DFT results

According to GGA-PBEsol, trigonal Mg3 P2(112̄0) (space group P3̄m1, no. 164) (6.2 Å film) has a theoretical smallest direct gap of 0.657 eV. As measured, bulk Mg3 P2 (Ia-3) has a band gap of 1.6 eV (approximate value). According to r²SCAN, tetragonal Rb (space group I4/mmm, no. 139) has a density of states within about 0.2 eV of the Fermi level of 0.824 states/eV per atom, a mean Fermi velocity of 8.181 10⁵ m/s, a Drude plasma energy (mean over directions) of 3.826 eV, a Drude plasma energy (in the basal plane) of 3.823 eV, a Drude plasma energy (along c) of 3.832 eV and a resistivity times mean free path, ρλ (mean over directions) of 26.39 10⁻¹⁶ Ω m². In experiments on Rb (Im-3m), the plasma energy is 3.65 eV (from optical plasma edge, core polarisation neglected). At the HSE level, monoclinic Ac1 K1 Si1 Te4 (space group P2₁, no. 4) shows a theoretical least direct gap of 2.08 eV. According to r²SCAN, V2SnC MAX phase (space group P63/mmc) has a resistivity at 300 K of a square wire 8 nm wide in r2SCAN of 28.3 μΩ cm. At the r2SCAN+rVV10 level, hexagonal H2 La1 Ni1 Sn1 (space group P6₃/mmc, no. 194) shows a spin polarisation of the current, negative for the minority spin of 0.0 %, a root-mean-square Fermi velocity of 5.03 10⁵ m/s, a lowest plasma frequency of any direction of 3.25 eV, a resistivity times mean free path of 17.9 10⁻¹⁶ Ω m², a resistivity times mean free path, along the best axis of 12.4 10⁻¹⁶ Ω m² and a resistivity times mean free path, along the worst axis of 23.0 10⁻¹⁶ Ω m². According to GGA-PBEsol, tetragonal Ca2 O1 S1 (space group P4/mmm, no. 123) has a highest zone-centre vibration of the computed cell of 367.7 cm⁻¹. According to r²SCAN, tetragonal Ag1 Ba1 Ge5 (space group I4̄m2, no. 119) has a density of 5.66 g/cm³, an energy above competing phases of 186 meV/atom, a cohesive energy of 3.57 eV/atom and a states at Fermi level of 0.33 per eV per atom. According to HSE, Rb2BiSbTe4 (space group P2/m) has a theoretical least direct gap of 1.80 eV. According to r²SCAN, tetragonal Co2 Ge2 Ti1 W1 (space group I4̄2d, no. 122) has a net moment of 0.0 μB/atom. At the r²SCAN level, wurtzite SiC(101̄0) (8.0 Å film, hydrogen-capped) shows a surface energy relative to the bulk and H2 molecules of 0.011 J/m². According to GGA-PBE, monoclinic Ag2 S5 Te2 (space group P2, no. 3) (no spin) has a theoretical least direct gap of 1.06 eV. According to PET-OMAD-S (machine-learned potential), cubic C1 N3 Ti4 (space group Pm3̄m, no. 221) has a transverse speed of sound in a polycrystal of 5.798 km/s and an elastic Debye temperature of 905.9 K. According to r²SCAN, rhombohedral Ru6 Sb3 Ti5 (space group R3m, no. 160) has a spin polarisation of the current, negative for the minority spin of 0.0 %, a lowest plasma frequency of any direction of 1.70 eV, a highest plasma frequency of any direction of 1.95 eV, a resistivity times mean free path of 33.1 10⁻¹⁶ Ω m², a resistivity times mean free path, along the best axis of 30.3 10⁻¹⁶ Ω m² and a resistivity times mean free path, along the worst axis of 34.8 10⁻¹⁶ Ω m². At the r²SCAN level, beta-FeP4 (space group C2/c) shows a density of 4.12 g/cm³, an energy above competing phases of -69 meV/atom and a cohesive energy of 3.99 eV/atom. When FeP4 (monoclinic, P21/c) is measured, the density is 4.13 g/cm³ (298 K, X-ray density). At the r2SCAN+U level, orthorhombic Cs1 F5 Ni1 Pd1 (space group Imma, no. 74) shows a density of 5.07 g/cm³ and an energy above competing phases of -1 meV/atom. According to r²SCAN, L12 TaRh3 (space group Pm-3m) has a density of states within about 0.2 eV of the Fermi level of 0.504 states/eV per atom and a mean Fermi velocity of 5.470 10⁵ m/s. According to r²SCAN, RaPbW2O8 (space group I-4) has a density of 7.79 g/cm³, an energy above competing phases of 16 meV/atom and a cohesive energy of 6.02 eV/atom. According to GGA-PBEsol, cubic Pt (space group Fm3̄m, no. 225) (at 10 GPa) has a lattice constant a of 3.876 Å, a density of 22.25 g/cm³, a mean distance to the nearest neighbour of 2.741 Å, a shortest distance from Pt to its first shell of neighbours of 2.741 Å, a longest distance from Pt to its first shell of neighbours of 2.741 Å and a change in volume of -3.136 %. Experiment gives Pt (cubic, Fm-3m) at ambient pressure a = 3.92 Å. Experiment gives Pt (native platinum, Fm-3m) at ambient pressure a density of 21.45 g/cm³. At the DFT-LDA level, CdCS3 (space group R-3c) shows a volume of 19 Å³/atom. At the MACE-MPA-0 (machine-learned potential) level, rhombohedral Ga2 La1 O6 Y1 (space group R32, no. 155) (at 5 GPa) shows a volume of 11 Å³/atom. According to GGA-PBE, Mg2Ga (space group P-62c) has a shear modulus of 16 GPa and a Young's modulus of 43 GPa. According to r²SCAN, cubic C1 Lu1 Rh3 (space group Pm3̄m, no. 221) has a density of 11.78 g/cm³, a cohesive energy of 6.24 eV/atom and a states at Fermi level of 0.08 per eV per atom. According to r²SCAN, tetragonal N1 Ta1 W1 (space group P4/nmm, no. 129) (remark: doubtful: it includes the strain energy of another functional's geometry) has an energy of formation of -0.8 eV/atom. At the r²SCAN level, hexagonal Ge1 Lu1 Pt1 (space group P6̄2m, no. 189) shows a volume of 18 Å³/atom. At the HSE06@PBE level, zinc-blende AlAs (at 4 GPa) shows a theoretical smallest direct gap of 3.252 eV. Experimentally, AlAs (zincblende, F-43m) at ambient pressure has a smallest direct gap of 3.03 eV (300 K, excitonic gap, high impurity content, photoluminescence). At the GGA-PBEsol level, orthorhombic Mo1 Si4 W1 (space group Cmmm, no. 65) shows a volume of 13 Å³/atom. According to r²SCAN, hexagonal Be3 Co1 Mn2 (space group P6₃/mmc, no. 194) has a net moment of 0.0 μB/atom. According to r²SCAN, rhombohedral Ag5 Au3 S4 (space group R3̄m, no. 166) (gap: HSE06, wavelength: 800, thickness: 500) has a theoretical Kane energy of the transition across the least direct gap of 0.00 eV. At the GGA-PBE level, orthorhombic Cd1 O3 Zn2 (space group Imm2, no. 44) (+1.5% biaxial strain in the (100) plane) shows a lattice constant a of 3.318 Å, a lattice constant b of 10.35 Å, a lattice constant c of 4.887 Å, a density of 5.763 g/cm³, a mean distance to the nearest neighbour of 2.050 Å and a shortest distance from Zn to its first shell of neighbours of 2.010 Å. At the GGA-PBEsol level, cubic BaF₂ (+1.5% uniaxial strain along [110]) shows a density of 4.941 g/cm³, a mean distance to the nearest neighbour of 2.664 Å, a shortest distance from Ba to its first shell of neighbours of 2.664 Å, a longest distance from Ba to its first shell of neighbours of 2.685 Å and a mean transverse strain of -0.468 %. In experiments on BaF2 (Fm-3m), the density is 4.89 g/cm³ (undoped). According to r²SCAN, monoclinic As1 Bi1 O4 (space group C2/c, no. 15) has a density of 8.48 g/cm³, an energy above competing phases of 143 meV/atom and a cohesive energy of 4.04 eV/atom. Experiment gives As1 Bi1 O4 (phase not stated) a density of 7.14 g/cm³. At the GGA-PBEsol level, triclinic Cu1 Ga4 Mn1 S8 (space group P1, no. 1) shows a net moment of 0.3 μB/atom.